Hf1 Na3 O8 Sc3 (space group No. 166) was studied in r²SCAN, where its average QTAIM charge of Na equals 0.87 e, its average QTAIM charge of Sc equals 2.07 e, its average QTAIM charge of Hf equals 2.60 e and its average QTAIM charge of O equals -1.43 e.
Within r²SCAN, Ni2 Rh1 Sr2 (space group No. 71) is found to have a shear modulus of elasticity of 28.9 GPa, a modulus of elasticity in tension of 75.2 GPa, a Poisson's ratio of 0.30, a mass per unit volume of 6.35 g cm⁻³, a K of 60.9 GPa and an A^U of 0.92.
Within HSE06 + spin-orbit coupling, free holes in O4 Sn1 W1 (space group No. 14) is found to have a thermopower at 300 K for a doping level of 1e+18 cm⁻³ of 662 μV/K, a thermopower at 300 K for a doping level of 1e+19 cm⁻³ of 464 μV/K, a thermopower at 300 K for a doping level of 1e+20 cm⁻³ of 267 μV/K and a thermopower at 300 K for a doping level of 1e+21 cm⁻³ of 82 μV/K.
Be3 Mn4 O12 Se1 Si3 (space group No. 218) was studied in r²SCAN+U, where its magnetic moment equals 0.00 μ_B/atom.